Simulation summary

compound	space group	system	theory	remark	result
Ca<sub>3</sub>Al<sub>2</sub>Si<sub>3</sub>O<sub>12</sub>	Ia-3d	Mg<sub>Al</sub> center	r2SCAN with HSE06 band edges	further charges may be stable	unpaired-spin count for q = 0 1; unpaired-spin count for q = -1 0.00
pseudowollastonite-type BaGeO<sub>3</sub>	C2/c	C<sub>O</sub> center, Wyck. 8f, x/a = 0.11, y/b = 0.31, z/c = 0.75	r2SCAN with HSE06 band edges	-	unpaired-spin count for q = -2 0.00
MoSeS	P-3m1	F<sub>Se</sub> center	r2SCAN+rVV10 with HSE06 band edges	-	unpaired-spin count for q = +1 0.00; unpaired-spin count for q = 0 1; unpaired-spin count for q = -1 0.00
BeGeAs<sub>2</sub>	I-42d	O<sub>As</sub> center	r2SCAN with HSE06 band edges	-	unpaired-spin count for q = 0 1; unpaired-spin count for q = -1 0.00; unpaired-spin count for q = -2 1